Computed values

Ti4Hg2N3 [R-3m] by r2SCAN → unit cell volume (hexagonal axes, Z = 3) 344.8 Å³, volume per atom 12.77 Å³
Al6PAs4Sb [Pmm2] by PET-OMAD-S (machine-learned potential) → conventional cell volume (12 atoms) 280.8 Å³, volume per atom 23.40 Å³
nickel diantimonide [Pa-3] by r2SCAN+rVV10 → unit cell volume 243.6 Å³, number of formula units Z 4, volume per atom 20.30 Å³
GaAlCs2H4 [Pm] by HSE06 → volume of the unit cell 187.5 Å³, number of atoms in the cell 8, volume per atom 23.43 Å³
Sr4SiI3Br [C2/m] by r2SCAN+rVV10 → unit cell volume (36 atoms) 1407 Å³, volume per atom 39.08 Å³
InLi [Pm-3m] by PBE+D3(BJ) → unit cell volume (2 atoms) 36.61 Å³, volume per atom 18.30 Å³
BiOI [C2/m] by rVV10 → unit cell volume 327.7 Å³, number of atoms in the cell 12
CuBi2KS4 [P2/m] by r2SCAN → cell volume (Z = 2) 399.5 Å³